MoNZr (space group P4/nmm) by r2SCAN → lowest zone-centre optical mode frequency 137 cm-1, maximum zone-center phonon frequency without the nonanalytic correction 555 cm-1